1. InGeO3 (P-31m): strained cells' levels (r2SCAN, without spin-orbit coupling) electron deformation potential 8.3 eV